DFT results

At the HSE06 level, AuCuSe₄SnZn [I-4, tetragonal] shows a unit cell volume of 396.0 Å³ and a number of formula units Z of 2.